r2SCAN shifted to the HSE06 gap gives monoclinic CuAuSe3S (P21/m) a calculated energy difference ΔE (absorption onset minus band gap) of 0.68 eV, a photon energy hν at the 10 per micron onset of direct absorption of 1.63 eV, a 589 nm absorption coefficient due to k-conserving transitions of 52 per μm and an ideal solar cell efficiency for a 0.5 μm thick absorber with direct absorption only of 10.5 %.
r2SCAN+U gives a substitutionally disordered alloy of LuMn0.25V0.75O3 (Pnma) an average magnitude of the local V spin moment (atomic spheres) of 1.41 Bohr magnetons and an average magnitude of the local Mn spin moment (atomic spheres) of 3.74 Bohr magnetons.
r2SCAN+rVV10 with HSE06 band edges gives N_Te in tetragonal Sr3Te2S (I4/mmm) a no. of unpaired electrons for defect charge 0 of 1 and a no. of unpaired electrons for defect charge -1 of 0.00.
G0W0@r2SCAN, before the exciton predicts that monoclinic Zn3TeS2 (Cc) has a calculated fundamental gap from G0W0 without electron–hole interaction of 2.81 eV.
r2SCAN+U predicts that trigonal KSrMoF6 (P-31c) has a principal component of the electric field gradient at the potassium site of 1.17 ×10²¹ V/m², an asymmetry parameter of the electric field gradient at K of 0.00, an absolute value of eQV_zz/h at the potassium nucleus of 1.70 MHz, a highest K NQR frequency of 0.851 MHz, a principal component of the electric field gradient at the strontium site of 8.38 ×10²¹ V/m² and an asymmetry parameter of the electric field gradient at Sr of 0.00.
r2SCAN gives monoclinic Mg3Al2N4 (C2/c) a shear modulus μ of 89.4 GPa, a Young modulus of 221 GPa, a Poisson's ratio ν of 0.24, a D_calc of 3.13 g/cc, a bulk modulus (K) of 132 GPa and a universal anisotropy index A^U of 1.6. As measured, Mg3Al2N4 (hexagonal) has a density of 3.05 g/cm³.
r2SCAN predicts that tetragonal Ta3S2 (I4/mmm) has a density of electronic states g(E) within roughly 0.2 eV on either side of the Fermi level of 0.417 states/eV per atom.
r2SCAN gives orthorhombic CaTi2SnO6 (Pmm2) a calculated band gap of 2.09 eV.